First-principles data

crystal, symmetry, theory, remark, result
HfV₂O₆, "Pbcn, no. 60", r²SCAN+U, -, largest atomic moment 0.78 μB; magnetisation 0.25 T; lead of parallel spins over the best other order 1 meV per magnetic atom
Ba₂Ni₁₇, "R3̄m, no. 166", r2SCAN meta-GGA, -, largest atomic moment 0.78 μB; magnetisation 0.47 T; size of the spin polarisation at Fermi level 72 %; lead of parallel spins over the best other order 77 meV per magnetic atom
Dy₂Mn₃Co₇, "R3m, no. 160", r2SCAN meta-GGA, 4f moments left out, largest atomic moment 3.97 μB; magnetisation 1.52 T; size of the spin polarisation at Fermi level 31 %; lead of parallel spins over the best other order 48 meV per magnetic atom
L12 VAl3, Pm-3m, r2SCAN meta-GGA, -, largest atomic moment 1.86 μB; magnetisation 0.00 T; size of the spin polarisation at Fermi level 0.00 %; lead of parallel spins over the best other order -4 meV per magnetic atom
Mn₂Co₄Ga, "Pmmn, no. 59", r2SCAN meta-GGA, -, largest atomic moment 3.30 μB; magnetisation 1.64 T; size of the spin polarisation at Fermi level 8 %; lead of parallel spins over the best other order 9 meV per magnetic atom
RuN₂O₂F₄, "C2/m, no. 12", optB86b-vdW, -, largest atomic moment 0.42 μB; magnetisation 0.00 T
NaBiFeNbO₆, "R3, no. 146", r²SCAN+U, -, largest atomic moment 3.97 μB; magnetisation 0.00 T; lead of parallel spins over the best other order -15 meV per magnetic atom
Sm3Al3V2O12, Ia-3d, r2SCAN meta-GGA, 4f moments left out; the magnetic order is undecided, largest atomic moment 1.55 μB; magnetisation 0.20 T; lead of parallel spins over the best other order 1 meV per magnetic atom
EuIn₁₇SbSe₈S₉, "P3m1, no. 156", r²SCAN+rVV10, the magnetic order is undecided, largest atomic moment 6.82 μB; magnetisation 0.07 T; lead of parallel spins over the best other order 0.0 meV per magnetic atom
Li₂Ti₅Se₈, "Cm, no. 8", r2SCAN meta-GGA, -, largest atomic moment 1.10 μB; magnetisation 0.01 T; size of the spin polarisation at Fermi level 40 %
TiAu₆, "I4/mmm, no. 139", r2SCAN meta-GGA, -, largest atomic moment 1.47 μB; magnetisation 0.00 T; size of the spin polarisation at Fermi level 0.00 %; lead of parallel spins over the best other order -74 meV per magnetic atom